rhombohedral GaAl₂BSb₄ in R3m / DFT (r2SCAN) / conventional cell volume (hexagonal axes, 24 atoms): 636.1 Å³